{"compound": "MoSnSi", "space_group": "P3212", "method": "r2SCAN+D3(BJ)", "unit cell volume [Å³]": 145.5, "number of atoms in the cell": 9}
{"compound": "aluminium antimonate", "space_group": "P2₁", "method": "PBEsol", "conventional cell volume (12 atoms) [Å³]": 232.2}
{"compound": "GeSc₂SiV₂", "space_group": "P4mm", "method": "r2SCAN", "cell volume V [Å³]": 100.8, "number of formula units Z": 1, "volume per atom [Å³]": 16.79}
{"compound": "MgLu", "space_group": "R-3m", "method": "PET-OMAD-S (machine-learned potential)", "unit-cell volume (hexagonal axes, 6 atoms) [Å³]": 147.5}
{"compound": "CsGaS2-mC16", "space_group": "C2/c", "method": "MACE-MPA-0 (machine-learned potential)", "volume of the unit cell (Z = 4) [Å³]": 530.0}
{"compound": "gallium(I) iodide", "space_group": "C2/m", "method": "rev-vdW-DF2", "unit cell volume [Å³]": 1089, "number of formula units Z": 16}
{"compound": "Ra₂YV₃O₈ (radium yttrium vanadium oxide)", "space_group": "Cmmm", "method": "r2SCAN+U", "unit cell volume (Z = 2) [Å³]": 376.6}
{"compound": "elemental sulfur", "space_group": "P3₁21", "method": "PBE+D3(BJ)", "volume of the conventional unit cell (3 atoms) [Å³]": 71.51}
{"compound": "TaMoS₄ (tantalum molybdenum sulfide)", "space_group": "Pm", "method": "vdW-DF-cx", "unit cell volume (6 atoms) [Å³]": 107.5}
{"compound": "platinum", "space_group": "P6₃/mmc", "method": "PET-OMat-S (machine-learned potential)", "cell volume V [Å³]": 62.63, "number of atoms in the cell": 4, "volume per atom [Å³]": 15.66}
{"compound": "La2PtNi3", "space_group": "R-3m", "method": "vdW-DF-cx", "cell volume (hexagonal axes) [Å³]": 305.2, "number of formula units Z": 3}
{"compound": "YN₂ (yttrium nitride)", "space_group": "C2/c", "method": "HSE06", "unit cell volume (12 atoms) [Å³]": 149.3}